1. lithium hydrosulfide (Pmc2₁): AM05 unit cell volume 193.6 Å³, number of atoms in the cell 12, volume per atom 16.13 Å³
2. In₇NP₃As₃ (R3m): DFT (PBEsol) unit cell volume (hexagonal axes) 1053 Å³, number of formula units Z 3
3. Pt₃Hf₅ (P4/mmm): r2SCAN meta-GGA unit cell volume (8 atoms) 151.8 Å³, volume per atom 18.98 Å³
4. Pb3CdS4 (C2/m): r²SCAN+rVV10 unit cell volume 393.9 Å³, number of formula units Z 2, volume per atom 24.62 Å³
5. Mo₅W₃ (C2): r²SCAN+SOC unit cell volume 252.0 Å³, number of atoms in the cell 16
6. LaEuTi2O6 (Imm2): r2SCAN meta-GGA unit cell volume (20 atoms) 240.2 Å³
7. CuPtNiFe (I-4m2): r2SCAN meta-GGA unit cell volume (8 atoms) 99.60 Å³, volume per atom 12.45 Å³
8. cesium tin iodide (Pnma): vdW-DF2 (remark: it relaxed far from the starting structure) unit cell volume 1016 Å³, number of formula units Z 4, volume per atom 50.78 Å³